Q: What does r²SCAN give for Hf$_{5}$NbSi$_{4}$ (P4/m, tetragonal)?
A: The mean net atomic charge of Hf from Bader analysis is 1.23 e, the mean net atomic charge of Nb from Bader analysis is 0.34 e and the mean net atomic charge of Si from Bader analysis is -1.62 e.

Task: estimate the r²SCAN+rVV10 result for 1T-titanium disulfide.
Answer: sum of the elastic compliance constants s$_{11}$ and s$_{12}$ at 0 K 5.69 1/TPa, 0 K compliance matrix element S$_{13}$ -1.53 1/TPa and 0 K compliance matrix element S$_{33}$ 27.3 1/TPa

Task: estimate the r²SCAN result for silver bismuth tungstate (I$\bar{4}$, tetragonal).
Answer: largest component of the Pockels tensor 4.82 pm/V, largest EO figure of merit n³r 53.1 pm/V and max. EO figure of merit n³r/ε$_{r}$ (ε$_{r}$ parallel to the field) 1.44 pm/V

Task: estimate the evGW@r²SCAN result for cubic potassium hexafluoromanganate(IV).
Answer: computed largest gap near E$_{F}$ 9.335 eV and computed energy gap between occupied and unoccupied states 9.335 eV

Q: What does r²SCAN give for Zr$_{2}$MnGa (P4/mmm, tetragonal)?
A: The 4d orbital population per Zr atom (occupied states) is 3.2, the zirconium 4d band centre (filled states only, Fermi level at zero) is -1.71 eV, the 3d orbital population per Mn atom (occupied states) is 5.5, the manganese 3d band centre (filled states only, Fermi level at zero) is -2.68 eV, the 4s orbital population per Ga atom (occupied states) is 1.1 and the gallium 4s band centre (filled states only, Fermi level at zero) is -6.70 eV.

Q: What does r²SCAN give for Sc$_{2}$VIr$_{5}$B$_{2}$ (P4/mbm, tetragonal)?
A: The absolute value of eQV_zz/h at the vanadium nucleus is 1.11 MHz, the highest ν$_{NQR}$(V) is 0.237 MHz and the B-site field-gradient asymmetry parameter is 0.65.

Task: estimate the r²SCAN+U result for SrZnNi(PO4)2 (P-1).
Answer: average Sr vibrational frequency ω$_{av}$ 128 cm-1, average Zn vibrational frequency ω$_{av}$ 179 cm-1, average Ni vibrational frequency ω$_{av}$ 220 cm-1, average P vibrational frequency ω$_{av}$ 638 cm-1 and average O vibrational frequency ω$_{av}$ 512 cm-1

Task: estimate the r²SCAN+U result for Ba2CrUO6 (Fm-3m).
Answer: Cr–O nearest-neighbor distance 2.01 Å, U–O nearest-neighbor distance 2.15 Å and Ba–O nearest-neighbor distance 2.94 Å

Task: estimate the r²SCAN result for In$_{6}$WO$_{12}$ (R$\bar{3}$, rhombohedral) (-3.6% uniaxial strain along [0001]).
Answer: frequency of the lowest Γ-point optical mode (negative values denote imaginary frequencies) 88.24 cm-1, mean clamped-ion dielectric constant 4.795, static refractive index n(0) averaged over directions 2.190 and optical anisotropy Δn (n$_{e}$ − n$_{o}$) -0.070

Q: What does r²SCAN give for RhPd$_{6}$Pt$_{5}$ (Immm, orthorhombic)?
A: The magnetic moment on the rhodium atom is 1.23 μB.

Q: What does rev-vdW-DF2 give for WNb$_{2}$S$_{6}$ (P$\bar{6}$m2, hexagonal) (at 1 GPa)?
A: The density of electronic states g(E) within roughly 0.2 eV on either side of the Fermi level is 0.578 states/eV per atom.

Task: estimate the r²SCAN+rVV10 result for Sn$_{2}$SF$_{2}$ (C2/m, monoclinic).
Answer: second-order elastic constant C$_{11}$ 42.0 GPa, second-order elastic constant C$_{12}$ 8.6 GPa, second-order elastic constant C$_{13}$ 21.2 GPa, second-order elastic constant C$_{22}$ 40.4 GPa, second-order elastic constant C$_{23}$ 12.6 GPa and second-order elastic constant C$_{33}$ 53.0 GPa

Q: What does r²SCAN+rVV10 give for Sr$_{2}$EuSbBr$_{3}$ (P4/mmm, tetragonal)?
A: The ΔE$_{hull}$ is 42 meV/atom, the crystal binding energy relative to isolated atoms is 3.92 eV per atom, the mass density is 4.46 g/cm³ and the heat of formation with spin-orbit effects included is -1.983 eV per atom.

Task: estimate the r²SCAN+rVV10 result for RbFe$_{2}$Se$_{3}$ (Cmcm, orthorhombic) (at 300 K).
Answer: frequency below which phonons contribute 50% of κ$_{L}$ 45 cm-1 and frequency below which phonons contribute 90% of κ$_{L}$ 189 cm-1

Q: What does TASK give for V2MoTe6 (P-6m2)?
A: The magnetic moment is 0.22 μB/atom.

Q: What does r²SCAN+rVV10 give for BaCa$_{2}$Se$_{3}$ (P$\bar{3}$m1, trigonal)?
A: The second-order elastic constant C$_{11}$ is 84.0 GPa, the second-order elastic constant C$_{12}$ is 25.8 GPa, the second-order elastic constant C$_{13}$ is 33.1 GPa, the second-order elastic constant C$_{33}$ is 83.7 GPa, the second-order elastic constant C$_{44}$ is 39.2 GPa and the second-order elastic constant C$_{14}$ is 10.4 GPa.

Q: What does BEEF-vdW give for a $\mathrm{Bi_{Nb}}$ center in Sc$_{3}$NbO (R$\bar{3}$m, rhombohedral) (1 in 7) (remark: doubtful: it includes the strain energy of another functional's geometry)?
A: The ΔE$_{sub}$ is -2.51 eV.

Task: estimate the r²SCAN result for PtAu$_{2}$Zn$_{2}$ (Cmmm, orthorhombic).
Answer: V$_{zz}$(Zn) -2.60 ×10²¹ V/m², Zn-site field-gradient asymmetry parameter 0.61, absolute value of eQV_zz/h at the zinc nucleus 7.68 MHz and highest ν$_{NQR}$(Zn) 2.17 MHz

Q: What does GGA-PBEsol give for ZrHf$_{2}$TaN$_{4}$ (P2/m, monoclinic)?
A: The frequency of the lowest Γ-point optical mode (negative values denote imaginary frequencies) is 105.5 cm-1.

Task: estimate the r²SCAN result for Hf$_{4}$In$_{2}$BN (P$\bar{3}$m1, trigonal).
Answer: 5d orbital population per Hf atom (occupied states) 2.8, hafnium 5d band centre (filled states only, Fermi level at zero) -2.50 eV, 5s orbital population per In atom (occupied states) 1.2, indium 5s band centre (filled states only, Fermi level at zero) -5.50 eV, 5p orbital population per In atom (occupied states) 2.2 and indium 5p band centre (filled states only, Fermi level at zero) -2.63 eV

Task: estimate the r²SCAN result for Sc$_{2}$AuSi$_{2}$ (P4/mbm, tetragonal).
Answer: cell volume per atom 17.4 Å³/atom

Q: What does r²SCAN give for Mg$_{4}$Zn$_{3}$ (P6/mmm, hexagonal)?
A: The bare intraband plasma frequency ħω_p is 6.72 eV, the energy of the lowest-lying plasmon is 11.67 eV, the plasmonic quality factor −ε$_{1}$/ε$_{2}$ at 633 nm is 1.5, the solar absorptivity of the opaque material is 16 %, the luminous transmittance of a 10 nm thick film is 15 % and the spectral width of the indefinite-permittivity range is 0.00 eV.

Q: What does optB88-vdW give for Mn3WB8 (Fmmm) (remark: doubtful: it includes the strain energy of another functional's geometry)?
A: The formation enthalpy is -0.17 eV per atom.

Task: estimate the r²SCAN+rVV10 result for Ba3P2Se8 (P21/c).
Answer: P–Se nearest-neighbor distance 2.20 Å and Ba–Se nearest-neighbor distance 3.29 Å